First-principles data

LDA gives CdNi₆Ta [#123] a cell volume (Z = 1) of 93.43 Å³ and a volume per atom of 11.68 Å³.
PET-OMAD-S+D3(BJ) (machine-learned potential) gives In2PCl [R3m] a unit cell volume (hexagonal axes) of 340.9 Å³, a number of atoms in the cell of 12 and a volume per atom of 28.41 Å³.
r2SCAN predicts that Ba2NdSbO6 [R-3] has a cell volume (hexagonal axes) of 474.9 Å³ and a number of formula units Z of 3.
MACE-MPA-0 (machine-learned potential) gives MgP₂O₆ [#136] a cell volume V (18 atoms) of 148.0 Å³ and a volume per atom of 8.221 Å³.
MS-PBEl predicts that Mg2LaAs2 [P-3m1] has a cell volume V of 121.5 Å³ and a number of atoms in the cell of 5.
PBE predicts that Sn₂PbMg₂S₅ [#139] has a unit cell volume of 461.4 Å³ and a number of formula units Z of 2.
rev-vdW-DF2 gives Nb₃S₂ [#139] a unit cell volume (Z = 2) of 171.4 Å³ and a volume per atom of 17.14 Å³.
EAM (force field) gives FeNi₃ [#139] a volume of the conventional unit cell (Z = 2) of 88.73 Å³ and a volume per atom of 11.09 Å³.
r2SCAN predicts that ZnMoO4 [P2/c] has a volume of the conventional unit cell (12 atoms) of 130.8 Å³ and a volume per atom of 10.90 Å³.
MACE-MPA-0 (machine-learned potential) predicts that CuCa₂O₃ [#71] has a conventional cell volume (12 atoms) of 154.9 Å³ and a volume per atom of 12.90 Å³.
LDA gives BiSb₃SeS₂Te₃ [#8] a unit-cell volume of 556.6 Å³ and a number of formula units Z of 2.
r²SCAN+rVV10 predicts that InHgCl₄ [#2] has a volume of the unit cell (Z = 2) of 328.3 Å³.
r2SCAN gives SrNiAl4Si2 [R-3m] a cell volume (hexagonal axes) of 469.4 Å³, a number of atoms in the cell of 24 and a volume per atom of 19.56 Å³.
r²SCAN+rVV10 predicts that ZrPbLa₂O₆ [#148] has a unit-cell volume (hexagonal axes) of 483.4 Å³, a number of atoms in the cell of 30 and a volume per atom of 16.11 Å³.
r2SCAN predicts that Hg₂ZnSSe₂ [#36] has a unit-cell volume of 621.4 Å³ and a number of formula units Z of 4.
HSE06 predicts that AlLiCu₄ [#12] has a cell volume V of 150.4 Å³, a number of atoms in the cell of 12 and a volume per atom of 12.53 Å³.
r2SCAN predicts that Cu₂Ge₂AsP₃ [#31] has a unit-cell volume of 305.4 Å³ and a number of formula units Z of 2.
r2SCAN predicts that BaLiHS [#129] has a volume of the conventional unit cell (8 atoms) of 158.4 Å³.
PBE predicts that Ag [Im-3m] has a volume of the unit cell (2 atoms) of 36.07 Å³.
WC gives Al₃PAs₂ [#8] a unit cell volume of 530.0 Å³, a number of formula units Z of 4 and a volume per atom of 22.08 Å³.
PBEsol predicts that CdBaNa₂Sb₂ [#26] has a unit cell volume of 364.7 Å³, a number of atoms in the cell of 12 and a volume per atom of 30.39 Å³.
PET-OMat-S (machine-learned potential) predicts that NiCuCa₂Ge₂ [#115] has a conventional cell volume (6 atoms) of 119.2 Å³.
r²SCAN+U predicts that FeMg₃₀BaO₃₂ [#123] has a cell volume V (Z = 1) of 626.6 Å³.
r2SCAN gives FeMgCaTe₃ [#99] a volume of the conventional unit cell of 172.2 Å³ and a number of formula units Z of 1.